According to r²SCAN+rVV10 with HSE06 band edges, Bi vacancy in Bi2O2(TeO3) (Aem2) (site 4c at 0.38 0.25 0.48, in the growth that favours it most) (remark: further charges may be stable) has a defect formation energy at the valence band maximum (q = +2) of 3.03 eV, a defect formation energy at the valence band maximum (q = +1) of 3.30 eV, a defect formation energy at the valence band maximum (q = 0) of 4.53 eV, a defect formation energy at the valence band maximum (q = -1) of 5.75 eV and a defect formation energy at the valence band maximum (q = -3) of 8.30 eV. According to r²SCAN+U, V₂MoO₆ (P4₂/mnm) has a relative change in magnetic moment per unit volumetric strain, (dM/M)/(dV/V) of 0.73 and a bulk modulus of 252 GPa.